{"formula": "Pr4Zn2P2O5", "sg": "R-3m", "case": "face: (1 0 13)", "xc": "r2SCAN", "average surface energy of the equilibrium crystal shape [J m⁻²]": 0.73, "Wulff shape flatness": 1.95, "Wulff shape elongation": 1, "formation energy E_f of 5 nm NPs [eV/atom]": -2.432}
{"formula": "rock-salt scandium mononitride", "xc": "r2SCAN", "average surface energy of the equilibrium crystal shape [J m⁻²]": 1.36, "percentage area of the main crystallographic form in the equilibrium habit [%]": 100, "Wulff shape flatness": 1, "Wulff shape elongation": 1, "sphericity of the Wulff shape": 0.81, "formation energy E_f of 5 nm NPs [eV/atom]": -2.035}
{"formula": "actinium(III) oxide", "sg": "P-3m1, trigonal", "xc": "r2SCAN", "average surface energy of the equilibrium crystal shape [J m⁻²]": 0.74, "percentage area of the main crystallographic form in the equilibrium habit [%]": 83, "Wulff shape flatness": 1, "Wulff shape elongation": 1, "sphericity of the Wulff shape": 0.85, "formation energy E_f of 5 nm NPs [eV/atom]": -3.481}
{"formula": "Zr2CH", "sg": "P3m1", "case": "face: (0 0 1)", "xc": "r2SCAN", "average surface energy of the equilibrium crystal shape [J m⁻²]": 1.55, "percentage area of the main crystallographic form in the equilibrium habit [%]": 68, "Wulff shape flatness": 1.47, "Wulff shape elongation": 1, "formation energy E_f of 5 nm NPs [eV/atom]": -0.635, "relative area of the {0001} form in the equilibrium morphology [%]": 31}